DFT results

formula, symmetry, system, functional, remark, result
Co1 O8 Ta2 Zn2, "C2/c, no. 15", -, DFT-r2SCAN, -, energy of formation -2.36 eV/atom
lithium niobite (LiNbO₂), -, "temperature: 300, mass of: Li, mass: 1.0", "Boltzmann equation in r2SCAN, with Li's mass set to 1", -, "mean lattice thermal conductivity at 300 K by the Boltzmann equation in r2SCAN, with one element's mass changed 60.33 W/(m K); lattice thermal conductivity in its best direction at 300 K by the Boltzmann equation in r2SCAN, with one element's mass changed 82.27 W/(m K); lattice thermal conductivity in its worst direction at 300 K by the Boltzmann equation in r2SCAN, with one element's mass changed 16.44 W/(m K); ratio of the best direction's lattice thermal conductivity to the worst's at 300 K by the Boltzmann equation in r2SCAN, with one element's mass changed 5.00; mean lattice thermal conductivity with one isotope of each element at 300 K by the Boltzmann equation in r2SCAN, with one element's mass changed 60.44 W/(m K); mean width of the phonons, as a share of their frequency, at 300 K by the Boltzmann equation in r2SCAN, with one element's mass changed 0.91 %"
F6 Mo1 Zn1, "C2/m, no. 12", -, r2SCAN+U, -, energy of formation -2.68 eV/atom
KNbO₃(010)/MgSiAs₂(101) heterojunction, -, -, r2SCAN+rVV10 with HSE06 band edges, -, valence offset (film less substrate) -3.17 eV; conduction offset (film less substrate) -1.63 eV
Zr₂InC MAX phase, "P6₃/mmc, no. 194", -, DFT-r2SCAN, -, mean phonon frequency (Zr) 196 cm-1; mean phonon frequency (In) 100 cm-1; mean phonon frequency (C) 535 cm-1
Mo1 Se3 Te1 W1, "P-6m2, no. 187", at a temperature of 300 K, r2SCAN+rVV10, -, lattice thermal conductivity 28 W/(m K); isotopically pure lattice thermal conductivity 30 W/(m K); lattice thermal conductivity in 100 nm grains 13 W/(m K); lattice thermal diffusivity 16 mm²/s; isochoric heat capacity 1.76 MJ/(m³ K); heat capacity weighted anharmonic linewidth percent of frequency 0.30
B1 Cu1 O2, "I-42d, no. 122", -, DFT-r2SCAN, -, rms displacement along one axis at 298 K (Cu) 0.101 Å; rms displacement along one axis at 298 K (B) 0.064 Å; rms displacement along one axis at 298 K (O) 0.069 Å
Cu1 Ga8 Zn2, "P4/mmm, no. 123", -, DFT-r2SCAN, -, interband ε2 (0.5 eV) 199; interband ε2 (0.75 eV) 108; interband ε2 (1 eV) 85; interband ε2 (1.25 eV) 56; interband ε2 (1.5 eV) 41; interband ε2 (2 eV) 26
amorphous Zr69Ca19B7P5, -, -, DFT-r2SCAN, a learned potential made the glass; the alloy has partly unmixed; not converged, thermopower at 300 K 0.7 μV/K
Ge1 Ir1 Nb1 (001) surface, "Pnma, no. 62", Nb termination above Ge, DFT-r2SCAN, -, work function 4.50 eV
Al3 Ca2 Pt1, "P6₃/mmc, no. 194", -, DFT-r2SCAN, -, elastic constant (C11) 147 GPa; elastic constant (C12) 35.5 GPa; elastic constant (C13) 49.9 GPa; elastic constant (C33) 177 GPa; elastic constant (C44) 60.7 GPa
Ca1 O4 Rb2 Zn2, "C2/m, no. 12", -, DFT-r2SCAN, -, volume 16.2 Å³/atom